crystal & space group & system & theory & result & experimental value \\
\hline
cubic Ho$_5$Th$_3$Ir$_2$Al$_2$ & F-43m & - & r²SCAN & bulk modulus 77 GPa & - \\
orthorhombic oxygen difluoride (OF$_2$) & Imm2 & - & HSE & computed band gap 5.1 eV & - \\
hexagonal Ag$_6$InBi & P-6m2 & - & r²SCAN & mean Bader basin volume (Ag) 18.7 Å³; mean Bader basin volume (In) 20.0 Å³; mean Bader basin volume (Bi) 23.9 Å³ & - \\
orthorhombic CaTi$_2$O$_4$ & Cmcm & - & r2SCAN+U & shear modulus 97.7 GPa; Young's modulus 247 GPa; Poisson ratio 0.27; density 4.28 g/cm³; hydrostatic bulk modulus 176 GPa; universal anisotropy index 0.24 & - \\
tetragonal TiVIn$_2$ & P4/mmm & - & r2SCAN+SOC & orbital moments (spins along c, V) -0.041 μB; orbital moments (spins along a, V) -0.035 μB & - \\
tetragonal Sr$_2$MnO$_2$Cl$_2$ & I4/mmm & under uniaxial strain of -0.8% in the [001] direction & r2SCAN+rVV10 & largest spin moment on one atom 4.214 μB; energy relative to the unstrained cell 0.278 meV/atom; uniaxial stress, positive in tension -0.714 GPa & - \\
rhombohedral Sr$_2$AsCl & R-3m & - & HISS & lowest optical phonon at the zone centre (negative if imaginary) 76.96 cm⁻¹ & - \\
monoclinic Sr$_2$Mn$_2$SnO$_8$ & C2/m & - & r2SCAN+U & net moment 0.0 μB per atom & - \\
monoclinic C$_2$H$_4$O$_2$N$_2$ & P2$_1$/c & - & r2SCAN+rVV10 & vibrational free energy (50 K) 203 meV/atom; vibrational free energy (100 K) 202 meV/atom; vibrational free energy (200 K) 196 meV/atom; vibrational free energy (298 K) 186 meV/atom; vibrational free energy (600 K) 136 meV/atom; vibrational free energy (1000 K) 32 meV/atom & - \\
CsC8 & P6/mmm & - & r²SCAN & mean Bader basin volume (Cs) 47.8 Å³; mean Bader basin volume (C) 10.1 Å³ & - \\
LiNiPdO4 & Imma & - & r2SCAN+U shifted to the HSE06 gap & computed onset above band gap 0.38 eV; onset of direct absorption at 10 per μm 3.06 eV; direct absorption at 589 nm 0.00 per μm; efficiency of an ideal solar cell 0.5 μm thick by direct absorption 11.5 % & - \\
monoclinic Ag$_2$CuPt$_2$O$_6$ & C2/m & - & r2SCAN shifted to the HSE06 gap & computed onset above band gap 0.33 eV; onset of direct absorption at 10 per μm 3.75 eV; direct absorption at 589 nm 0.00 per μm; efficiency of an ideal solar cell 0.5 μm thick by direct absorption 5.2 % & - \\
cubic ordered InAs$_{0.75}$P$_{0.25}$ & P-43m & - & r2SCAN+rVV10 & mean electron mass 0.03 electron masses & - \\
Mg2InTaO6 & R3 & electrons & HSE06+SOC & Seebeck coefficient at 900 K (doping 1e+18 per cm³) -748 μV/K; Seebeck coefficient at 900 K (doping 1e+19 per cm³) -549 μV/K; Seebeck coefficient at 900 K (doping 1e+20 per cm³) -352 μV/K; Seebeck coefficient at 900 K (doping 1e+21 per cm³) -164 μV/K & - \\
tetragonal zinc manganite (ZnMn$_2$O$_4$) & I4$_1$/amd & - & HSE & computed least direct gap 3.11 eV & band gap 1.7 eV (spinel, p-type) \\
CaMnAmTiO6 & Pc & - & r2SCAN+U & energy of formation -3.1 eV per atom & - \\